formula; system; method; median free path ℓ of the phonons that carry heat [nm]; median phonon group velocity (heat-carrying modes) [km/s]; thermal-conductivity-weighted median phonon lifetime [ps]
chalcopyrite In0.5Ga0.5P; at 600 K; r²SCAN; 190; 2.7; 63